Simulation summary

Boltzmann equation in the hybrid HSE06 run on GaAlSb2 (R3m) finished: fractional contribution of the wave-like channel to κ_ph at T = 300 K (BTE, HSE06 force constants) = 0.12 %, HSE06 Boltzmann-transport lattice thermal conductivity anisotropy (highest/lowest direction) at 300 K = 1.07, κ_L along the lowest-κ direction at 300 K (HSE06, BTE) = 41.38 W/m-K, average phonon linewidth as a percentage of frequency at 300 K from a BTE calculation at the HSE06 level = 0.36 %, average κ_L at 300 K (HSE06, BTE) = 43.23 W/m-K, average lattice thermal conductivity at 300 K for a grain size of 20 nm (HSE06) = 4.35 W/m-K
Boltzmann equation in the hybrid HSE06 run on chalcopyrite LiInTe2 (I-42d) finished: fractional contribution of the wave-like channel to κ_ph at T = 300 K (BTE, HSE06 force constants) = 1.18 %, HSE06 Boltzmann-transport lattice thermal conductivity anisotropy (highest/lowest direction) at 300 K = 1.42, κ_L along the lowest-κ direction at 300 K (HSE06, BTE) = 4.95 W/m-K, average phonon linewidth as a percentage of frequency at 300 K from a BTE calculation at the HSE06 level = 1.22 %, directionally averaged HSE06 κ_L at 300 K = 5.64 W/m-K